Al2Cs4O6 (#12) | r²SCAN0, of the electrons alone, at long wavelengths | birefringence 0.060 | optical refractive index 1.626
Al3Ga2P3Se3 (#26) | r²SCANh, of the electrons alone, at long wavelengths | birefringence 0.071 | optical refractive index 2.596
ordered GaTa0.5Nb1.5O6 (#12) | r²SCAN, of the electrons alone, at long wavelengths | birefringence 0.584 | optical refractive index 2.647
Sr3VO6 (Cmc21) | HSE06, on the structure from r²SCAN, of the electrons alone, at long wavelengths | birefringence 1.314 | optical refractive index 2.255